rubidium perrhenate (I4_1/a, no. 88)
functional: r²SCAN+rVV10
volume of the conventional unit cell (24 atoms): 433.2 Å³

TiO (P63/mmc)
functional: WC
volume of the conventional unit cell (Z = 2): 37.65 Å³
volume per atom: 9.413 Å³

Sn3AgCa (I4mm, no. 107)
functional: r²SCAN
volume of the conventional unit cell: 274.0 Å³
number of formula units Z: 2
volume per atom: 27.40 Å³

CSi5N8 (I-4, no. 82)
functional: GGA-PBEsol
volume of the conventional unit cell: 250.1 Å³
number of atoms in the cell: 28

Y3Ni4Ga2 (C2/m)
functional: r²SCAN
volume of the conventional unit cell: 317.5 Å³
number of formula units Z: 2
volume per atom: 17.64 Å³

AuLa2Si2 (C2/m, no. 12)
functional: GGA-PBEsol
volume of the conventional unit cell: 465.3 Å³
number of atoms in the cell: 20

Ag2BeI3Br (Cm, no. 8)
functional: GFN1-xTB (tight binding)
volume of the conventional unit cell: 479.6 Å³
number of formula units Z: 2

Zn3Cd2MgO6 (P3m1, no. 156)
functional: GGA-PBE
volume of the conventional unit cell (12 atoms): 165.8 Å³
volume per atom: 13.82 Å³